| Compound | Symmetry | Method | Result |
|---|---|---|---|
| K2BaCr2O8 | R-3m | r2SCAN | conduction-band density-of-states effective mass 7.9 m0; effective density of states in the conduction band at 300 K 5.5e+20 cm⁻³; energy separation between the two lowest conduction bands 0.11 eV; hole effective mass 3.6 m0; valence band DOS mass 4.9 m0; Nv at 300 K 2.7e+20 cm⁻³ |
| CsInCl2 | C2/m | r²SCAN+rVV10 | conduction-band density-of-states effective mass 2.1 m0; effective density of states in the conduction band at 300 K 7.4e+19 cm⁻³; energy separation between the two lowest conduction bands 0.34 eV; hole effective mass 1.4 m0; valence band DOS mass 2.3 m0; Nv at 300 K 9e+19 cm⁻³ |
| VAsO4 | P2_1/c, monoclinic | r2SCAN | conduction-band density-of-states effective mass 11 m0; effective density of states in the conduction band at 300 K 9.7e+20 cm⁻³; ΔE to next CB (same spin) 0.00 eV; exchange splitting between the conduction band minima of the two spin channels 1.05 eV; hole effective mass 8.1 m0; valence band DOS mass 7.5 m0 |
| RbBrCl2 | R-3m, rhombohedral | r²SCAN+rVV10 | conduction-band density-of-states effective mass 3.3 m0; effective density of states in the conduction band at 300 K 1.5e+20 cm⁻³; energy separation between the two lowest conduction bands 3.81 eV; hole effective mass 2.1 m0; valence band DOS mass 5.8 m0; Nv at 300 K 3.5e+20 cm⁻³ |
| magnetoplumbite-type Ga12PbO19 | - | r2SCAN | conduction-band density-of-states effective mass 0.40 m0; effective density of states in the conduction band at 300 K 6.3e+18 cm⁻³; energy separation between the two lowest conduction bands 0.02 eV; hole effective mass 4.4 m0; valence band DOS mass 5.6 m0; Nv at 300 K 3.3e+20 cm⁻³ |
| MnPbSr2O6 | P2_1/c, monoclinic | r²SCAN+U | conduction-band density-of-states effective mass 0.62 m0; effective density of states in the conduction band at 300 K 1.2e+19 cm⁻³; ΔE to next CB (same spin) 0.00 eV; exchange splitting between the conduction band minima of the two spin channels 0.75 eV; hole effective mass 4.6 m0; valence band DOS mass 7.5 m0 |
| MgPbNaCl6 | P-31c, trigonal | r²SCAN+rVV10 | conduction-band density-of-states effective mass 1.1 m0; effective density of states in the conduction band at 300 K 3.1e+19 cm⁻³; ΔE to next CB (same spin) 0.00 eV; exchange splitting between the conduction band minima of the two spin channels 4.63 eV; hole effective mass 8.6 m0; valence band DOS mass 12 m0 |
| K4Er(P3O9)2Cl·3H2O | P6_3/m, hexagonal | r2SCAN | conduction-band density-of-states effective mass 0.54 m0; effective density of states in the conduction band at 300 K 1e+19 cm⁻³; energy separation between the two lowest conduction bands 0.77 eV; hole effective mass 4.2 m0; valence band DOS mass 8.8 m0; Nv at 300 K 6.6e+20 cm⁻³ |